DFT results

We ran r2SCAN on chalcopyrite In<sub>0.5</sub>Ga<sub>0.5</sub>As and found that its cell volume V is 407.3 Å³ and its number of atoms in the cell is 16.

We ran optB86b-vdW on YTi<sub>3</sub>Se [P4/nmm] and found that its cell volume V is 187.3 Å³, its number of atoms in the cell is 10 and its volume per atom is 18.73 Å³.

When KSnAs [P3m1] is calculated with vdW-DF, the cell volume V (Z = 1) is 103.8 Å³.

We ran r2SCAN+rVV10 on LaNF [C2/m] and found that its cell volume V is 183.4 Å³ and its number of atoms in the cell is 12.

We ran r2SCAN on TaCo [Immm] and found that its cell volume V (12 atoms) is 169.9 Å³.

We ran r2SCAN on SrPbO<sub>3</sub> [R-3c] and found that its cell volume V (hexagonal axes) is 444.7 Å³ and its number of atoms in the cell is 30.

We ran GFN1-xTB (tight binding) on wurtzite GaP [P63mc] and found that its cell volume V is 90.13 Å³ and its number of atoms in the cell is 4.

When MoCrP<sub>4</sub> [Cm] is calculated with PET-OMat-S (machine-learned potential), the cell volume V (Z = 2) is 164.6 Å³ and the volume per atom is 13.72 Å³.

We ran r2SCAN+rVV10 on Rb<sub>2</sub>NbI<sub>5</sub>Cl [I4mm] and found that its cell volume V (18 atoms) is 701.8 Å³.

We ran r2SCAN+rVV10 on Ra2SrBr6 [P-6] and found that its cell volume V (9 atoms) is 305.7 Å³.

We ran r2SCAN on CsNaLi3Cl5 [Pmc21] and found that its cell volume V (20 atoms) is 491.0 Å³ and its volume per atom is 24.55 Å³.

When CoNiSi<sub>4</sub> [P4/nmm] is calculated with PBE, the cell volume V is 157.9 Å³ and the number of atoms in the cell is 12.